RhKTe2 (P-3m1) by r2SCAN → unit cell volume (Z = 1) 112.9 Å³
Au3AgNb (Cm) by PBEsol → unit cell volume (10 atoms) 168.9 Å³